Calculations on LaMn2GeSi (space group I4mm) with PBEsol+DMFT yield a largest lasting moment of a d shell in the paramagnet of 2.129 μB and a largest instantaneous moment of a d shell of 2.747 μB. Calculations on Ce6TaO12 (space group R-3, no. 148) with HSE yield a calculated band gap of 0.0 eV. Calculations on K on Ba's site in BaCa5Te6 (space group C2/m) (in the growth that favours it most) with r2SCAN+rVV10 with HSE06 band edges yield a formation energy with Fermi level in mid gap of -0.37 eV. Calculations on CaYAgTe3 (space group Pnma, no. 62) with r2SCAN+rVV10 yield a mean Bader charge (Ag) of -0.02 e, a mean Bader charge (Ca) of 1.49 e, a mean Bader charge (Y) of 1.85 e and a mean Bader charge (Te) of -1.11 e. With HSE, we obtain for Li3CaReN3 (space group R-3, no. 148) a calculated band gap of 1.8 eV. Calculations on BaAgIn3 (space group I4mm) with r²SCAN yield a bulk modulus of 46 GPa. With HSE, we obtain for Rb2PtO2 (space group I4/mmm, no. 139) a calculated least direct gap of 2.87 eV. Calculations on CoIr2 (space group Pnma) with r²SCAN yield a net magnetic moment of 0.0 μB/atom. With r²SCAN, we obtain for In2O (indium suboxide) (space group P-3m1, no. 164) a net magnetic moment of 0.0 μB/atom. Calculations on Co2GeS4 (space group Fd-3m, no. 227) with r²SCAN yield a field gradient's asymmetry (S) of 0.00, a quadrupole coupling size (S) of 20.7 MHz and a highest NQR line (S) of 10.3 MHz. Calculations on AgCdInSe3 (space group Cm, no. 8) with HSE yield a complexity factor of the holes in HSE06 of 3.4, a hole mass in HSE06, in the lightest direction of 0.21 mₑ, a hole mass in HSE06, in the heaviest direction of 43.49 mₑ, a least vertical distance from the holes' band to the next, near its edge, in HSE06 of 0.26 eV, an assured complexity factor of the holes in HSE06 of 2.9 and an assured density-of-states mass of the holes in HSE06 of 0.95 mₑ. With r2SCAN+rVV10 with HSE06 band edges, we obtain for Al(111) on SiC(11−20) (4H structure) an electron barrier of 1.66 eV. In the lab, Al on SiC shows a Schottky barrier for electrons of 1.3 eV (300 K, n-type, highest reported value). Calculations on the C-vacancy pair (C_As–V_B) in c-boron arsenide with HSE (remark: another spin is within 0.1 eV) yield a net spin moment (charge -1) of 3 μB. Calculations on an Al vacancy in ordered Ga0.875Al0.125P (space group F-43m, no. 216) with r2SCAN with HSE06 band edges (remark: further charges may be stable) yield an emission width at 300 K (electron capture at charge -1) of 0.23 eV. Calculations on CuGaSeS (space group Cc, no. 9) with r²SCAN yield a refractive indices for light polarised (at θ = 45° from z and φ = 180° from x) of 2.867, a refractive indices for light polarised (along b) of 2.887 and a refractive indices for light polarised (at θ = 45° from z and φ = 0° from x) of 2.911. With r2SCAN with spin–orbit coupling, we obtain for CoFeSe4 (space group P2_1/c, no. 14) an orbital moments (spins along b, Co) of 0.049 μB.